Simulation summary

Formula  Space group  Functional  Volume of the unit cell [Å³]  Number of atoms in the cell
Mn2Ni9Sn  P-3m1, trigonal  GGA-PBEsol  136.1  12